DFT results

Q: What does r2SCAN give for Co2FeSc2 (Immm, #71)?
A: The energy above hull is 94 meV/atom, the cohesive energy is 4.62 eV/atom, the states at Fermi level is 0.65 per eV per atom, the unenhanced Sommerfeld coefficient is 7.70 mJ/(mol K²) and the density is 5.66 g/cm³.